Computed values

At the r²SCAN + spin-orbit coupling level, RbNaLa2Br8 (space group P2/m) shows a valence spin splitting of 0.00 meV, a valence spin splitting coefficient α of 0.00 eV Å, a conduction spin splitting of 0.00 meV and a conduction spin splitting coefficient α of 0.00 eV Å.
At the r²SCAN + spin-orbit coupling level, C₁₀H₁₄B₂Cl₄N₂O₄Pd (space group P-1) shows a valence spin splitting of 0.00 meV, a valence spin splitting coefficient α of 0.00 eV Å, a conduction spin splitting of 0.00 meV and a conduction spin splitting coefficient α of 0.00 eV Å.